DFT results

crystal & space group & functional & result \\
\hline
AgSnFe2F9 & C2/c & PBE+U & volume of the conventional unit cell 745.2 Å³; number of atoms in the cell 52; volume per atom 14.33 Å³ \\
Ga₅Cd₂As₅I₄ & Imm2 & r²SCAN+rVV10 & unit-cell volume 924.8 Å³; number of atoms in the cell 32; volume per atom 28.90 Å³ \\
Zn₂Pr₂I & P6̄m2 & r²SCAN+rVV10 & volume of the conventional unit cell 136.0 Å³; number of atoms in the cell 5 \\
K(O2)F2 & C2/m & r²SCAN+rVV10 & volume of the unit cell (Z = 2) 159.6 Å³; volume per atom 15.96 Å³ \\
PdCaSr₂ & Pnma & r²SCAN & unit cell volume (16 atoms) 588.0 Å³ \\
NiTbP₂ & I4̄m2 & r²SCAN & unit-cell volume 133.0 Å³; number of atoms in the cell 8 \\
ZnCd₂Se₃ & Imm2 & r²SCAN+rVV10 & unit-cell volume (12 atoms) 314.9 Å³ \\
tetragonal perovskite TiPbO₃ & - & revPBE+D3 & cell volume V (Z = 1) 64.25 Å³ \\
Co₃Be₄S₇ & C2 & r²SCAN & cell volume V (28 atoms) 446.9 Å³; volume per atom 15.96 Å³ \\
VNb₁₂O₁₂ & Im3̄m & r²SCAN & unit-cell volume (50 atoms) 609.0 Å³ \\
Co4Pt & I4/m & PET-OMat-S (machine-learned potential) & unit cell volume (Z = 2) 119.3 Å³ \\
HgAuCuSiSe₄ & I4̄ & HSE06 & unit cell volume (16 atoms) 384.3 Å³; volume per atom 24.02 Å³ \\
CaNi4Ga & Cmmm & r²SCAN & unit-cell volume 166.6 Å³; number of atoms in the cell 12 \\
MoSiC2 & R3m & PBE & conventional cell volume (hexagonal axes) 140.8 Å³; number of formula units Z 3 \\
LiBa₂O₂F & R3̄m & SevenNet-0 (machine-learned potential) & volume of the conventional unit cell (hexagonal axes, 18 atoms) 410.1 Å³ \\
C14H10Br2CuN4 & P21/c & r²SCAN+rVV10 & unit cell volume 671.5 Å³; number of atoms in the cell 62 \\
AlHfTi2N4 & P2/m & PET-OMat-S (machine-learned potential) & cell volume 79.93 Å³; number of atoms in the cell 8 \\
V2CrRh5 & Pbam & r²SCAN & conventional cell volume (16 atoms) 215.7 Å³; volume per atom 13.48 Å³ \\
A15 Ti₃Sb & - & PBE & conventional cell volume (Z = 2) 142.4 Å³ \\
Cd₃Hg₂Se₅ & R3̄m & r²SCAN+rVV10 & conventional cell volume (hexagonal axes, 30 atoms) 750.3 Å³ \\
Zn₄ZrY & F4̄3m & r²SCAN & unit cell volume (Z = 4) 426.5 Å³ \\
V4W & I4/m & r²SCAN+SOC & volume of the unit cell 137.7 Å³; number of formula units Z 2 \\
low-cristobalite AlPO₄ & - & PBE & unit cell volume 335.2 Å³; number of formula units Z 4 \\
AlScN₂ & P6̄m2 & rSCAN & unit cell volume 46.52 Å³; number of formula units Z 1 \\